Computed values

monoclinic KEuGeS4 (space group P2_1) by optB86b-vdW => magnetic moment 6.1 μB/formula unit
tetragonal Mg2HfO4 (space group P4_122) by r2SCAN+rVV10 => total spin moment per formula unit 0.00 μB
CuFeSc2O5 (space group Pmn21) by r2SCAN+U => magnetic moment 0.00 μB per formula unit
NaF (space group P63/mmc) by r2SCAN+rVV10 => total magnetic moment 0.00 μB per formula unit
WIr2Co (space group Amm2) by PBEsol+SOC (remark: other calculations of this phase find no net moment) => magnetic moment per formula unit 0.59 μB
LuFeAl2 (space group Cmcm) by PBEsol => total magnetic moment per formula unit 0.67 μB
α-PdBi2 (space group C2/m) by r2SCAN => total spin moment 0.00 μB/formula unit
monoclinic Cu5S3 (space group C2/m) by PBEsol => magnetic moment 0.00 μB per formula unit
CsPb2BSe4 (space group R3) by r2SCAN+rVV10 => total magnetic moment 0.00 μB per formula unit
tetragonal Cu2CoBr4 (space group I-42m) by PBEsol+U+SOC (remark: other calculations of this phase find no net moment) => magnetic moment per formula unit 3.00 μB
Pu2Pt (space group Pnma) by r2SCAN => magnetic moment 11.57 μB per formula unit
tetragonal Mn3N2 (manganese(II) nitride) (space group I4/mmm) by LDA (remark: not the ground state) => net magnetisation 6.18 μB per formula unit